crystal; space group; functional; unit cell volume [Å³]; number of formula units Z; volume per atom [Å³]
L12 FeNi₃; -; revTPSS; 42.44; 1; 10.61
orthorhombic InCoSr₆Si; Immm, No. 71; r²SCAN; 1322; 4; 36.73